With HSE06 + SOC, we obtain for holes in Sr3As4 (Fdd2) a thermopower at room temperature for a doping level of 1e+18 cm⁻³ of 609 μV K⁻¹, a thermopower at room temperature for a doping level of 1e+19 cm⁻³ of 412 μV K⁻¹, a thermopower at room temperature for a doping level of 1e+20 cm⁻³ of 220 μV K⁻¹ and a thermopower at room temperature for a doping level of 1e+21 cm⁻³ of 56 μV K⁻¹.